Crystal	Symmetry	Functional	Remark	Result
rock-salt GaTe	Fm-3m	LDA	-	unit cell volume 193.0 Å³; number of atoms in the cell 8
Ti2TaNbTe2	P4mm, no. 99	rev-vdW-DF2	-	unit cell volume 126.1 Å³; number of formula units Z 1; volume per atom 21.02 Å³
rocksalt sodium bromide	-	r²SCAN+rVV10	-	unit cell volume 205.4 Å³; number of formula units Z 4
Ba3Ni3As4	C2/m, no. 12	r²SCAN	-	unit cell volume (Z = 4) 987.2 Å³; volume per atom 24.68 Å³
NiAuSn2	P-3m1, no. 164	r²SCAN+rVV10	-	unit cell volume (Z = 1) 77.06 Å³
LaInSn2Cl8	P-1	r²SCAN+rVV10	-	unit cell volume 371.3 Å³; number of atoms in the cell 12
Zr2Al	I4/mcm	r²SCAN	-	unit cell volume (12 atoms) 252.3 Å³; volume per atom 21.03 Å³
Mg4SSe2Te	Pm, no. 6	PET-OMat-S (machine-learned potential)	-	unit cell volume (8 atoms) 220.7 Å³; volume per atom 27.58 Å³
wurtzite InN	P63mc	PET-OMAD-S (machine-learned potential)	-	unit cell volume (Z = 2) 62.12 Å³; volume per atom 15.53 Å³
GaAlNAs	Pmc21, no. 26	MACE-MPA-0 (machine-learned potential)	doubtful: it relaxed to a cell whose proportions differ from the given one's by over 8%	unit cell volume (8 atoms) 131.4 Å³
Mg4IrAuIn2	P-6m2, no. 187	r²SCAN	-	unit cell volume 160.1 Å³; number of formula units Z 1
Mo2Si	I4/mcm, no. 140	HSE	-	unit cell volume 170.7 Å³; number of atoms in the cell 12; volume per atom 14.22 Å³
Ni3Ga2Sb2	C2/m, no. 12	PET-OMat-S (machine-learned potential)	-	unit cell volume 238.2 Å³; number of atoms in the cell 14
Hg6S3Se2Te	Cm, no. 8	Stillinger-Weber (force field)	-	unit cell volume 657.2 Å³; number of formula units Z 2; volume per atom 27.38 Å³
4H-germanium	P63/mmc, no. 194	Tersoff (force field)	-	unit cell volume 181.0 Å³; number of atoms in the cell 8
FeZn2Al6	P-62m, no. 189	r²SCAN	-	unit cell volume 130.9 Å³; number of atoms in the cell 9